Calculated properties

According to PBE0, the ($\mathrm{Zn_{Ga}}$–$\mathrm{Li_{Ga}}$) defect complex in monoclinic Ga$_{2}$O$_{3}$ has a binding energy E$_{b}$ for ($\mathrm{Li_{Ga}}$–$\mathrm{Zn_{Ga}}$)[0] formed from $\mathrm{Li_{Ga}}$[+1] + $\mathrm{Zn_{Ga}}$[−1] (positive if bound) of 0.93 eV, a binding energy E$_{b}$ for ($\mathrm{Li_{Ga}}$–$\mathrm{Zn_{Ga}}$)[−1] formed from $\mathrm{Li_{Ga}}$[0] + $\mathrm{Zn_{Ga}}$[−1] (positive if bound) of 0.36 eV, a binding energy E$_{b}$ for ($\mathrm{Li_{Ga}}$–$\mathrm{Zn_{Ga}}$)[−2] formed from $\mathrm{Li_{Ga}}$[−1] + $\mathrm{Zn_{Ga}}$[−1] (positive if bound) of -0.13 eV and a binding energy E$_{b}$ for ($\mathrm{Li_{Ga}}$–$\mathrm{Zn_{Ga}}$)[−3] formed from $\mathrm{Li_{Ga}}$[−2] + $\mathrm{Zn_{Ga}}$[−1] (positive if bound) of -0.81 eV. According to DFT-PBEsol, Ni$_{4}$SiGe (space group Pmn2$_{1}$) has an atomic volume of 11.1 A^3/atom.